phosphorus oxynitride (PON) (I4̄m2, #119)
functional: PBEsol, harmonic
ratio of the lowest phonon gap's upper edge to its lower (1 if there is no gap) by PBEsol: 1.03
zero-point energy by PBEsol: 110.9 meV per atom
vibrational entropy at 298 K by PBEsol: 36.6 J/(mol K)

TlLaSnCl6 (P3)
functional: PBEsol, harmonic
ratio of the lowest phonon gap's upper edge to its lower (1 if there is no gap) by PBEsol: 1
zero-point energy by PBEsol: 23.0 meV per atom
vibrational entropy at 298 K by PBEsol: 382.5 J/(mol K)
harmonic heat capacity at 298 K by PBEsol: 216.9 J/(mol K)

MgNi2Sb (Fm-3m), element: Sb
functional: PBEsol, harmonic
ratio of the lowest phonon gap's upper edge to its lower (1 if there is no gap) by PBEsol: 1.63
zero-point energy by PBEsol: 29.6 meV per atom
vibrational entropy at 298 K by PBEsol: 143.2 J/(mol K)
harmonic heat capacity at 298 K by PBEsol: 94.0 J/(mol K)
mean frequency of Sb's vibrations by PBEsol: 135 cm⁻¹
root-mean-square displacement of Sb along one axis at 298 K by PBEsol: 0.086 Å

lithium periodate (LiIO4) (P2/c, #13)
functional: PBEsol, harmonic
ratio of the lowest phonon gap's upper edge to its lower (1 if there is no gap) by PBEsol: 1.14
zero-point energy by PBEsol: 70.7 meV per atom
vibrational entropy at 298 K by PBEsol: 110.4 J/(mol K)
harmonic heat capacity at 298 K by PBEsol: 111.6 J/(mol K)

B₁₀N₂Zr₇ (R3̄m, #166)
functional: PBEsol, harmonic
ratio of the lowest phonon gap's upper edge to its lower (1 if there is no gap) by PBEsol: 1.44
zero-point energy by PBEsol: 85.4 meV per atom
vibrational entropy at 298 K by PBEsol: 249 J/(mol K)

CrMgO₄Si (Imma, #74), element: Si
functional: PBEsol, harmonic
ratio of the lowest phonon gap's upper edge to its lower (1 if there is no gap) by PBEsol: 1.23
zero-point energy by PBEsol: 79.3 meV per atom
vibrational entropy at 298 K by PBEsol: 107.8 J/(mol K)
harmonic heat capacity at 298 K by PBEsol: 122.5 J/(mol K)
mean frequency of Si's vibrations by PBEsol: 539 cm⁻¹
root-mean-square displacement of Si along one axis at 298 K by PBEsol: 0.062 Å

Mg₂N₄SiTh (I4̄2m, #121)
functional: PBEsol, harmonic
ratio of the lowest phonon gap's upper edge to its lower (1 if there is no gap) by PBEsol: 1.05
zero-point energy by PBEsol: 75.5 meV per atom
vibrational entropy at 298 K by PBEsol: 140.8 J/(mol K)

K4BeSb2 (R-3m), element: K
functional: PBEsol, harmonic
ratio of the lowest phonon gap's upper edge to its lower (1 if there is no gap) by PBEsol: 1.22
zero-point energy by PBEsol: 24.2 meV per atom
vibrational entropy at 298 K by PBEsol: 315.0 J/(mol K)
harmonic heat capacity at 298 K by PBEsol: 165.2 J/(mol K)
mean frequency of K's vibrations by PBEsol: 92 cm⁻¹
root-mean-square displacement of K along one axis at 298 K by PBEsol: 0.200 Å

titanium arsenide (TiAs) (Fm3̄m, #225)
functional: PBEsol, harmonic
ratio of the lowest phonon gap's upper edge to its lower (1 if there is no gap) by PBEsol: 1.09
zero-point energy by PBEsol: 34.2 meV per atom
vibrational entropy at 298 K by PBEsol: 62.8 J/(mol K)
harmonic heat capacity at 298 K by PBEsol: 46.4 J/(mol K)

Os₂SbSc (Fm3̄m, #225), element: Sb
functional: PBEsol, harmonic
ratio of the lowest phonon gap's upper edge to its lower (1 if there is no gap) by PBEsol: 1.44
zero-point energy by PBEsol: 32.6 meV per atom
vibrational entropy at 298 K by PBEsol: 128.0 J/(mol K)
harmonic heat capacity at 298 K by PBEsol: 93.2 J/(mol K)
mean frequency of Sb's vibrations by PBEsol: 166 cm⁻¹
root-mean-square displacement of Sb along one axis at 298 K by PBEsol: 0.056 Å

RbCu2As4 (Cmce), element: Rb
functional: PBEsol, harmonic
ratio of the lowest phonon gap's upper edge to its lower (1 if there is no gap) by PBEsol: 1.05
zero-point energy by PBEsol: 25.9 meV per atom
vibrational entropy at 298 K by PBEsol: 275.8 J/(mol K)
harmonic heat capacity at 298 K by PBEsol: 166.6 J/(mol K)
mean frequency of Rb's vibrations by PBEsol: 64 cm⁻¹
root-mean-square displacement of Rb along one axis at 298 K by PBEsol: 0.163 Å

AcO₆Ra₂Ta (C2/m, #12)
functional: PBEsol, harmonic
ratio of the lowest phonon gap's upper edge to its lower (1 if there is no gap) by PBEsol: 1.14
zero-point energy by PBEsol: 45.3 meV per atom
vibrational entropy at 298 K by PBEsol: 311 J/(mol K)

Ba₂Cl₆Sr (I4/mmm, #139)
functional: PBEsol, harmonic
ratio of the lowest phonon gap's upper edge to its lower (1 if there is no gap) by PBEsol: 1
zero-point energy by PBEsol: 23.2 meV per atom
vibrational entropy at 298 K by PBEsol: 360.9 J/(mol K)

BU (C2/m, #12)
functional: PBEsol, harmonic
ratio of the lowest phonon gap's upper edge to its lower (1 if there is no gap) by PBEsol: 2.18
zero-point energy by PBEsol: 69.0 meV per atom
vibrational entropy at 298 K by PBEsol: 48.0 J/(mol K)
harmonic heat capacity at 298 K by PBEsol: 36.8 J/(mol K)

alpha-NaAlO2 (R-3m)
functional: PBEsol, harmonic
ratio of the lowest phonon gap's upper edge to its lower (1 if there is no gap) by PBEsol: 1
zero-point energy by PBEsol: 74.4 meV per atom
vibrational entropy at 298 K by PBEsol: 58.0 J/(mol K)
harmonic heat capacity at 298 K by PBEsol: 72.8 J/(mol K)
measured: NaAlO2 (Pna21): standard entropy = 70.7 J/(mol K) (298 K), heat capacity = 73.5 J/(mol K) (298 K)

Cu₂RbSi (R3̄m, #166)
functional: PBEsol, harmonic
ratio of the lowest phonon gap's upper edge to its lower (1 if there is no gap) by PBEsol: 1.28
zero-point energy by PBEsol: 29.8 meV per atom
vibrational entropy at 298 K by PBEsol: 152.4 J/(mol K)

shandite-type Pb₂Pd₃S₂
functional: PBEsol, harmonic
ratio of the lowest phonon gap's upper edge to its lower (1 if there is no gap) by PBEsol: 1.58
zero-point energy by PBEsol: 26.7 meV per atom
vibrational entropy at 298 K by PBEsol: 286.3 J/(mol K)
harmonic heat capacity at 298 K by PBEsol: 165.2 J/(mol K)

rocksalt nickel hydride (NiH), element: H
functional: PBEsol, harmonic
ratio of the lowest phonon gap's upper edge to its lower (1 if there is no gap) by PBEsol: 2.07
zero-point energy by PBEsol: 86.3 meV per atom
vibrational entropy at 298 K by PBEsol: 32.8 J/(mol K)
harmonic heat capacity at 298 K by PBEsol: 32.8 J/(mol K)
mean frequency of H's vibrations by PBEsol: 739 cm⁻¹
root-mean-square displacement of H along one axis at 298 K by PBEsol: 0.160 Å

H₃MgNi (Pm3̄m, #221), element: H
functional: PBEsol, harmonic
ratio of the lowest phonon gap's upper edge to its lower (1 if there is no gap) by PBEsol: 1.75
zero-point energy by PBEsol: 112.8 meV per atom
vibrational entropy at 298 K by PBEsol: 76.0 J/(mol K)
harmonic heat capacity at 298 K by PBEsol: 74.5 J/(mol K)
mean frequency of H's vibrations by PBEsol: 890 cm⁻¹

HHgSbSr (P3m1, #156), element: Sr
functional: PBEsol, harmonic
ratio of the lowest phonon gap's upper edge to its lower (1 if there is no gap) by PBEsol: 1.31
zero-point energy by PBEsol: 48.2 meV per atom
vibrational entropy at 298 K by PBEsol: 154.4 J/(mol K)
mean frequency of Sr's vibrations by PBEsol: 90 cm⁻¹
mean force constant of Sr by PBEsol: 46 N/m
root-mean-square displacement of Sr along one axis at 0 K by PBEsol: 0.0503 Å

BeH₂Rh₂ (I4/mmm, #139), element: H
functional: PBEsol, harmonic
ratio of the lowest phonon gap's upper edge to its lower (1 if there is no gap) by PBEsol: 1.47
zero-point energy by PBEsol: 73.0 meV per atom
vibrational entropy at 298 K by PBEsol: 94.5 J/(mol K)
mean frequency of H's vibrations by PBEsol: 623 cm⁻¹
mean force constant of H by PBEsol: 25 N/m
root-mean-square displacement of H along one axis at 0 K by PBEsol: 0.1713 Å

AsBeRb (C2/m, #12)
functional: PBEsol, harmonic
ratio of the lowest phonon gap's upper edge to its lower (1 if there is no gap) by PBEsol: 1.26
zero-point energy by PBEsol: 40.7 meV per atom
vibrational entropy at 298 K by PBEsol: 108.0 J/(mol K)

BaCaNi₄P₄ (P4/mmm, #123)
functional: PBEsol, harmonic
ratio of the lowest phonon gap's upper edge to its lower (1 if there is no gap) by PBEsol: 1.04
zero-point energy by PBEsol: 39.6 meV per atom
vibrational entropy at 298 K by PBEsol: 287 J/(mol K)

F₃O₃PTh (Cc, #9)
functional: PBEsol, harmonic
ratio of the lowest phonon gap's upper edge to its lower (1 if there is no gap) by PBEsol: 1.03
zero-point energy by PBEsol: 70.2 meV per atom
vibrational entropy at 298 K by PBEsol: 195.2 J/(mol K)

CsLi₂S₄Ta (I4̄2m, #121), element: Li
functional: PBEsol, harmonic
ratio of the lowest phonon gap's upper edge to its lower (1 if there is no gap) by PBEsol: 1.35
zero-point energy by PBEsol: 35.3 meV per atom
vibrational entropy at 298 K by PBEsol: 272.8 J/(mol K)
harmonic heat capacity at 298 K by PBEsol: 182.4 J/(mol K)
mean frequency of Li's vibrations by PBEsol: 215 cm⁻¹
root-mean-square displacement of Li along one axis at 298 K by PBEsol: 0.204 Å

orthorhombic perovskite sodium antimonate (NaSbO3)
functional: PBEsol, harmonic
ratio of the lowest phonon gap's upper edge to its lower (1 if there is no gap) by PBEsol: 1.17
zero-point energy by PBEsol: 62.5 meV per atom
vibrational entropy at 298 K by PBEsol: 100.0 J/(mol K)
harmonic heat capacity at 298 K by PBEsol: 98.5 J/(mol K)

HfZr (P6̄m2, #187)
functional: PBEsol, harmonic
ratio of the lowest phonon gap's upper edge to its lower (1 if there is no gap) by PBEsol: 1
zero-point energy by PBEsol: 22.6 meV per atom
vibrational entropy at 298 K by PBEsol: 80.6 J/(mol K)

YMgZn2 (Fm-3m)
functional: PBEsol, harmonic
ratio of the lowest phonon gap's upper edge to its lower (1 if there is no gap) by PBEsol: 1.15
zero-point energy by PBEsol: 28.0 meV per atom
vibrational entropy at 298 K by PBEsol: 142.8 J/(mol K)

U₂V (P6/mmm, #191)
functional: PBEsol, harmonic
ratio of the lowest phonon gap's upper edge to its lower (1 if there is no gap) by PBEsol: 1
zero-point energy by PBEsol: 27.9 meV per atom
vibrational entropy at 298 K by PBEsol: 106.8 J/(mol K)

TlInI2 (R-3m), element: Tl
functional: PBEsol, harmonic
ratio of the lowest phonon gap's upper edge to its lower (1 if there is no gap) by PBEsol: 1
zero-point energy by PBEsol: 9.3 meV per atom
vibrational entropy at 298 K by PBEsol: 250.4 J/(mol K)
harmonic heat capacity at 298 K by PBEsol: 99.2 J/(mol K)
mean frequency of Tl's vibrations by PBEsol: 39 cm⁻¹
root-mean-square displacement of Tl along one axis at 298 K by PBEsol: 0.202 Å

CdF₄Tl₂ (I4/mmm, #139)
functional: PBEsol, harmonic
ratio of the lowest phonon gap's upper edge to its lower (1 if there is no gap) by PBEsol: 1
zero-point energy by PBEsol: 30.6 meV per atom
vibrational entropy at 298 K by PBEsol: 263.9 J/(mol K)
harmonic heat capacity at 298 K by PBEsol: 163.1 J/(mol K)

hafnium dodecaboride (HfB12) (Fm3̄m, #225)
functional: PBEsol, harmonic
ratio of the lowest phonon gap's upper edge to its lower (1 if there is no gap) by PBEsol: 1.7
zero-point energy by PBEsol: 118.3 meV per atom
vibrational entropy at 298 K by PBEsol: 130 J/(mol K)
harmonic heat capacity at 298 K by PBEsol: 165 J/(mol K)